DFT results

1. tetragonal F1 H1 Zr2 in No. 115: SevenNet-0 (machine-learned potential) unit cell volume 62.91 Å³, number of atoms in the cell 4
2. orthorhombic Cd1 Cs2 Se8 Sn3 in No. 19: PBE+D3 unit cell volume (56 atoms) 1858 Å³